trigonal MgCd2Se3 (magnesium cadmium selenide) [P-3m1, no. 164] was studied in HSE06, where its volume of the conventional unit cell equals 132.9 Å³ and its number of formula units Z equals 1. Within revPBE, monoclinic B4C [Cm, no. 8] is found to have a unit cell volume (30 atoms) of 220.8 Å³. Ag2CdSiO4 [I-42m] was studied in SevenNet-0 (machine-learned potential), where its unit cell volume (Z = 2) equals 237.0 Å³. Within r2SCAN, inverse spinel Co2SnO4 [Imma] is found to have a volume of the conventional unit cell (28 atoms) of 322.6 Å³. cubic Zn2PbO4 (zinc lead oxide) [Fd-3m, no. 227] was studied in PBEsol, where its cell volume V equals 682.7 Å³, its number of formula units Z equals 8 and its volume per atom equals 12.19 Å³. cubic intermetallic RuCo2Ga [Fm-3m, no. 225] was studied in LDA, where its unit-cell volume equals 187.0 Å³ and its number of atoms in the cell equals 16. trigonal CuGeSbI3 [P-3m1, no. 164] was studied in r2SCAN, where its conventional cell volume equals 412.6 Å³ and its number of atoms in the cell equals 12. Within r2SCAN, orthorhombic Co3B (cobalt boride) [Pnma, no. 62] is found to have a unit cell volume (16 atoms) of 147.8 Å³ and a volume per atom of 9.240 Å³. Mg3MnO4 [Pmmm] was studied in HISS, where its conventional cell volume equals 77.08 Å³ and its number of formula units Z equals 1. orthorhombic CCl2Se4 [Pna2_1, no. 33] was studied in PET-OMat-S+D3(BJ) (machine-learned potential), where its unit cell volume equals 698.0 Å³ and its number of formula units Z equals 4. TiTaAlN [P-6m2] was studied in PBEsol, where its unit cell volume (8 atoms) equals 106.3 Å³. ZrRu2P2 [I4/mmm] was studied in r2SCAN, where its conventional cell volume (10 atoms) equals 146.1 Å³. Within PBE, α-Mg is found to have a conventional cell volume (2 atoms) of 45.77 Å³. Within rVV10, tetragonal CaC2 (calcium carbide) [I4/mmm, no. 139] is found to have a volume of the conventional unit cell (Z = 2) of 95.64 Å³. Within PET-OMat-S (machine-learned potential), monoclinic Cu2CoSiS4 [Pc, no. 7] (remark: not the ground state) is found to have a cell volume (16 atoms) of 286.6 Å³. monoclinic Na4CuPd3O8 (sodium copper palladium oxide) [C2/m, no. 12] was studied in r2SCAN, where its volume of the conventional unit cell (32 atoms) equals 368.6 Å³ and its volume per atom equals 11.52 Å³. Within r2SCAN+rVV10, orthorhombic intermetallic SrThPt2 [Pmmn, no. 59] is found to have a volume of the unit cell (8 atoms) of 201.4 Å³. Within PBEsol, cubic intermetallic Ti3Rh [Fm-3m, no. 225] (remark: not the ground state) is found to have a conventional cell volume of 240.1 Å³, a number of formula units Z of 4 and a volume per atom of 15.00 Å³. Mn3Pd [Pmm2] was studied in PET-OMat-S (machine-learned potential), where its cell volume V (Z = 1) equals 49.09 Å³ and its volume per atom equals 12.27 Å³. Within PET-OMAD-S (machine-learned potential), hexagonal intermetallic Ba3Mg3In2Ga [P-62m, no. 189] is found to have a unit-cell volume (9 atoms) of 283.1 Å³. Within r2SCAN, orthorhombic ordered Na0.75Li0.25Se [Amm2, no. 38] is found to have a unit cell volume of 450.9 Å³ and a number of atoms in the cell of 16. Within PBEsol, cubic antiperovskite MgNi3C is found to have a volume of the unit cell (5 atoms) of 53.65 Å³. Within r2SCAN, monoclinic SnGe5Si [C2, no. 5] is found to have a volume of the conventional unit cell (140 atoms) of 3343 Å³. WVC2 [Pmm2] was studied in r2SCAN, where its unit cell volume equals 39.42 Å³ and its number of formula units Z equals 1. LiTiPdGa [F-43m] was studied in PBEsol, where its unit cell volume equals 222.2 Å³ and its number of formula units Z equals 4. Within PBE, zinc-blende AlAs [F-43m] is found to have a conventional cell volume (8 atoms) of 188.5 Å³. Within r2SCAN, monoclinic KNa3Li(CN2)2(N3) [C2/m, no. 12] is found to have a unit cell volume (28 atoms) of 356.4 Å³. Within PBEsol, hexagonal LaCuGe (lanthanum copper germanide) [P6_3/mmc, no. 194] is found to have a unit cell volume of 127.3 Å³ and a number of atoms in the cell of 6. Ag4OBrI [I4mm] was studied in PBEsol, where its unit-cell volume equals 285.5 Å³, its number of atoms in the cell equals 14 and its volume per atom equals 20.39 Å³. Within LDA, tetragonal ordered Cd0.6Zn0.4Se [I-4m2, no. 119] is found to have a volume of the conventional unit cell (20 atoms) of 493.8 Å³. Within PET-OMat-S (machine-learned potential), Pd3Ag8 [C2/m] is found to have a volume of the conventional unit cell of 374.0 Å³ and a number of atoms in the cell of 22. Within PET-OMAD-S (machine-learned potential), monoclinic ordered Sr2Al0.5Ga0.5Te4 [Pm, no. 6] is found to have a unit cell volume of 452.6 Å³ and a number of atoms in the cell of 14.